Calculated properties

MgCrFe2B4 (No. 47) | rVV10 | average DOS within approximately ±0.2 eV of the Fermi level: 0.396 states/eV per atom | spin polarization near E_F: 2.67 % | largest single-site spin moment (m_max): 1.139 μB
PdNiTe (Pnma), (010) surface, 7.5 Å film | PBEsol | average DOS within approximately ±0.2 eV of the Fermi level: 0.740 states/eV per atom
Y4AgAl3, film with its surfaces parallel to the (110) planes, thickness of about 10 Å, with substitution of the outermost Al by In | r²SCAN | average DOS within approximately ±0.2 eV of the Fermi level: 0.675 states/eV per atom
Sc6MnAs2, (10-10) film, about 12 Å thick (on the ordered crystal's own axes) | PBEsol | average DOS within approximately ±0.2 eV of the Fermi level: 0.885 states/eV per atom